Simulation summary

Rh5NbSc2 (space group Pbam) / r2SCAN / average Bader volume of Sc: 9.6 Å^3 / average Bader volume of Nb: 12.7 Å^3 / average Bader volume of Rh: 18.6 Å^3
EuZn2P2 (space group P-3m1) / r2SCAN / average Bader volume of Eu: 19.3 Å^3 / average Bader volume of Zn: 14.1 Å^3 / average Bader volume of P: 25.4 Å^3
CuAsTe (space group Pnma) / r2SCAN / average Bader volume of Cu: 16.4 Å^3 / average Bader volume of As: 24.5 Å^3 / average Bader volume of Te: 33.2 Å^3
Sn3Se2S2 (space group C2/m) / r2SCAN+rVV10 / average Bader volume of Sn: 24.7 Å^3 / average Bader volume of Se: 32.9 Å^3 / average Bader volume of S: 25.8 Å^3